r2SCAN+rVV10 predicts that Be3Al2GeSe4 in C2 has a total spin moment of 0.00 μB per formula unit.

DFT-r2SCAN gives tetragonal BiScO4 in I4_1/a a net moment per formula unit of 0.00 μB.

DFT-r2SCAN predicts that orthorhombic K3Tl4Te4 in Immm has a total magnetic moment of 0.00 μB/formula unit.

DFT-r2SCAN gives monoclinic Ba6In2P in P2_1/c a magnetic moment of 0.00 μB/formula unit.

DFT-r2SCAN predicts that orthorhombic SrCu2GeSe4 in Ama2 has a net magnetic moment of 0.00 μB per formula unit.

RPBE predicts that trirutile CoTa2O6 (remark: in its own antiferromagnetic order) has a total magnetic moment of 0.00 μB per formula unit.

DFT-r2SCAN predicts that Re3Be2Si4 in C2 has a magnetic moment per formula unit of 0.00 μB.

DFT-r2SCAN predicts that Mn3P in P6322 (remark: not the ground state) has a magnetic moment of 9.51 μB/formula unit.

PBE+U gives orthorhombic SrLaCrO4 in P2_12_12_1 a magnetic moment per formula unit of 0.00 μB.

DFT-PBEsol predicts that hexagonal MgZnGa in P6_3mc has a total spin moment per formula unit of 0.00 μB.

rev-vdW-DF2 gives monoclinic NiP2SiSe6 in C2 (remark: another spin order may be lower) a magnetic moment of 1.30 μB/formula unit.

DFT-r2SCAN gives orthorhombic VRh6Ga5 in Cmmm a total magnetic moment per formula unit of 0.00 μB.

DFT-r2SCAN predicts that tetragonal ThGa2 in I4_1/amd has a magnetic moment of 0.00 μB/formula unit.

DFT-r2SCAN predicts that monoclinic Rh5AuC4 in P2_1/c (remark: the magnetic order is undecided) has a magnetic moment of 0.28 μB per formula unit.

r2SCAN+rVV10 gives orthorhombic La7Pb3O2 in Cmmm a total magnetic moment of 0.00 μB/formula unit.

DFT-r2SCAN predicts that orthorhombic Mn2O3 in Immm has a magnetic moment of 8.0 μB/formula unit.

r2SCAN+rVV10 predicts that monoclinic Al2Sn3N4 in Pm has a total spin moment of 0.00 μB/formula unit.

r2SCANh gives NiCdTi2O6 in R3 (remark: another spin order may be lower) a total spin moment of 2.0 μB per formula unit.

DFT-HSE06 gives ScMnSn in Pnma a total magnetic moment of 0.00 μB/formula unit.

DFT-PBEsol gives tetragonal RhPdPb4 in I422 a magnetic moment per formula unit of 0.00 μB.

DFT-PBEsol predicts that FeCo4Ge3 in P4/mmm (remark: another spin order may be lower) has a net moment per formula unit of 6.76 μB.

DFT-r2SCAN gives tetragonal Li5Ag3Mg4Ge4Te16 in P-4 a magnetic moment of 0.00 μB per formula unit.

DFT-r2SCAN gives orthorhombic CsNa2YBi2 in Pmmn a total magnetic moment per formula unit of 0.00 μB.

DFT-r2SCAN predicts that Hf2Mn3Ir in R-3m has a magnetic moment of 0.00 μB/formula unit.